Computed values

[r2SCAN with HSE06 band edges] PrInO₃ (praseodymium indate) in Pnma, native indium interstitial (Inᵢ), in the growth environment that most promotes this defect (remark: further charges may be stable): formation energy with Fermi level at valence band top (charge +3) = -2.93 eV, formation energy with Fermi level at valence band top (charge +1) = 3.02 eV
[DFT-r2SCAN] Pu₃MgRb₂O₁₂ in R3̄m: energy above hull = 40 meV/atom, cohesive energy = 5.11 eV/atom, density = 6.10 g/cm³, formation energy with spin-orbit coupling = -2.588 eV/atom
[r2SCAN+rVV10] zinc-blende InP in F-43m, at 300 K: median free path (heat carriers) = 750 nm, median speed (heat carriers) = 2.5 km/s, median lifetime (heat carriers) = 320 ps
[r2SCAN+D3(BJ)+SOC] Ti3Sn in Cmcm, (110) surface, 15.0 Å film: density of states within about 0.2 eV of the Fermi level = 1.094 states/eV per atom
[r2SCAN+U+rVV10] FrFe2Br8 in C2/m: sizes of spin moments (with spin-orbit coupling, Fe) = 3.82 μB
[the study of adsorption in HSE06+D4 (starting from r2SCAN's structures)] half-Heusler MgAuSn in F-43m, (110) surface: adsorption energy of H by HSE06+D4 = -0.177 eV
[DFT-r2SCAN] Sc₅AsSe₅ in C2/m: plasma frequency = 3.41 eV, rms Fermi velocity = 5.37 ×10⁵ m/s, resistivity times mean free path = 23.6 ×10⁻¹⁶ Ω m², lowest plasma frequency = 2.93 eV, highest plasma frequency = 3.69 eV, resistivity times mean free path along best axis = 20.8 ×10⁻¹⁶ Ω m²
[DFT-r2SCAN] Pd5AuAl3 in P63/mcm: computed band gap = 0.0 eV
[DFT-r2SCAN] LiNaCl₂ in P4/mmm: energy above hull = 34 meV/atom, cohesive energy = 3.36 eV/atom, density = 2.13 g/cm³
[r2SCAN with spin–orbit coupling] Al(OH)3 in P212121, holes (remark: The holes are so heavy that they may hop rather than move in bands, which the calculation assumes): highest power factor over relaxation time (300 K) = 17 ×10¹⁰ W/(m K² s), highest power factor over relaxation time (600 K) = 18 ×10¹⁰ W/(m K² s), highest power factor over relaxation time (900 K) = 19 ×10¹⁰ W/(m K² s)
[r2SCAN+SOC] InPt₈(100) surface in I4/mmm, film 4.2 angstroms in thickness (remark: doubtful: it includes the strain energy of another functional's geometry): surface energy = 2.2 J/m²
[DFT-r2SCAN] Sc8IrAl2 in Immm: plasma frequency = 2.37 eV, rms Fermi velocity = 2.43 ×10⁵ m/s, resistivity times mean free path = 23.0 ×10⁻¹⁶ Ω m², lowest plasma frequency = 1.74 eV, highest plasma frequency = 2.80 eV, resistivity times mean free path along best axis = 16.8 ×10⁻¹⁶ Ω m²